Calculated properties

We ran r2SCAN on BaSr3Ag2 (C2/m) and found that its C11 is 27.1 GPa, its C12 is 12.9 GPa, its C13 is 8.7 GPa, its C22 is 31.2 GPa, its C23 is 13.8 GPa and its C33 is 28.4 GPa.
We ran r2SCAN+rVV10 on Li3Cu2Br6 (R-3m) and found that its atomic volume is 21.1 Å^3/atom.
When BaMgPt (P4/nmm) is calculated with r2SCAN, the main component V_zz of the EFG tensor at Ba is 1.34 ×10²¹ V/m², the η of the EFG at Ba is 0.00, the Ba NQCC (absolute value) is 7.63 MHz, the highest ν_NQR(Ba) is 3.81 MHz, the main component V_zz of the EFG tensor at Mg is 0.53 ×10²¹ V/m² and the η of the EFG at Mg is 0.00.
When Sr2FeO3S (P4/nmm) is calculated with r2SCAN, the interband ε_2 at 0.5 eV is 7.1, the interband ε_2 at 0.75 eV is 3.6, the interband ε_2 at 1 eV is 3.4, the interband ε_2 at 1.25 eV is 3.6, the interband ε_2 at 1.5 eV is 4.6 and the interband ε_2 at 2 eV is 7.2.
We ran r2SCAN on Pr3NiSn7 (Amm2) and found that its B_0 is 66 GPa.
When the Al_Si defect in beta-NaFeO2-type magnesium silicon nitride is calculated with r2SCAN with HSE06 band edges (remark: further charges may be stable), the (0/−) level relative to the valence band maximum is 1.01 eV and the (0/−) level's depth below the conduction band minimum is 4.52 eV.
When V5Pd (C2/m) is calculated with WC (remark: doubtful: it includes the strain energy of another functional's geometry), the formation energy is -0.13 eV/atom.
When HfPt6Ga (P4/mmm) is calculated with r2SCAN, the atomic volume is 15.5 Å^3/atom.